{"formula": "tetragonal IrNi2Sc", "sg": "#123", "xc": "r²SCAN", "size of the Ni NMR quadrupolar coupling C_Q [MHz]": 8.54, "highest Ni NQR frequency [MHz]": 4.89}
{"formula": "tetragonal Ta2HfSi2", "sg": "#127", "xc": "r²SCAN", "size of the Ta NMR quadrupolar coupling C_Q [MHz]": 371, "highest Ta NQR frequency [MHz]": 72.1, "V_zz at the Si nucleus [×10²¹ V/m²]": -1.35, "Si-site field-gradient asymmetry parameter": 1}
{"formula": "monoclinic ZrCaNa2Se4", "sg": "#10", "xc": "r2SCAN+rVV10", "size of the Zr NMR quadrupolar coupling C_Q [MHz]": 26.3, "highest Zr NQR frequency [MHz]": 7.89}
{"formula": "orthorhombic YTeO3Br", "sg": "#62", "xc": "r²SCAN", "size of the Br NMR quadrupolar coupling C_Q [MHz]": 58.9, "highest Br NQR frequency [MHz]": 29.5}
{"formula": "monoclinic ErCuTe2O6Br", "sg": "#14", "xc": "r2SCAN+U", "size of the Br NMR quadrupolar coupling C_Q [MHz]": 38.6, "highest Br NQR frequency [MHz]": 20.8}
{"formula": "tetragonal GaAu3Ba", "sg": "#107", "xc": "r²SCAN", "size of the Ga NMR quadrupolar coupling C_Q [MHz]": 5.05, "highest Ga NQR frequency [MHz]": 2.52}
{"formula": "orthorhombic Ti4ScBiBa4O15", "sg": "#65", "xc": "r²SCAN", "size of the Sc NMR quadrupolar coupling C_Q [MHz]": 27.3, "highest Sc NQR frequency [MHz]": 5.72}
{"formula": "InO", "sg": "I4/mmm", "xc": "r²SCAN", "size of the O NMR quadrupolar coupling C_Q [MHz]": 0.200, "highest O NQR frequency [MHz]": 0.060}